YCuTe2 [P2/m]
functional: r2SCAN+rVV10
ΔH$_f$: -1.1 eV/atom

YPd$_4$Ga$_8$ [I4/mmm]
functional: DFT (r2SCAN)
ΔH$_f$: -0.6 eV/atom

BaTi4O9 [Pmmn]
functional: HSE06+D3
ΔH$_f$: -3.3 eV/atom

W$_2$MoVTe$_8$ [P3m1]
functional: r2SCAN+rVV10
ΔH$_f$: -0.2 eV/atom

Ag$_6$CuF$_{12}$ [R$\bar{3}$]
functional: DFT (r2SCAN)
ΔH$_f$: -1.4 eV/atom

MoTi$_3$N$_4$ [Pmmm]
functional: MS-PBEl
remark: doubtful: it includes the strain energy of another functional's geometry
ΔH$_f$: -1.3 eV/atom

Fe3Ge2Te6 [P-31c]
functional: DFT (r2SCAN)
ΔH$_f$: 0.0 eV/atom

HfTa2Mn3 [I4/mmm], I4/mmm order with 67% unlike pairs
functional: MACE-MPA-0 (machine-learned potential)
ΔH$_f$: -0.3 eV/atom

ZrTaB$_3$ [Cmcm]
functional: DFT (r2SCAN)
ΔH$_f$: -1.0 eV/atom

ScMg$_2$Zn$_9$ [R$\bar{3}$m]
functional: DFT (r2SCAN)
ΔH$_f$: -0.2 eV/atom

TaSn3Se8 [P2/m]
functional: DFT (r2SCAN)
remark: doubtful: it includes the strain energy of another functional's geometry
ΔH$_f$: -0.5 eV/atom

TlUVO$_6$ [C2]
functional: DFT (r2SCAN)
ΔH$_f$: -2.6 eV/atom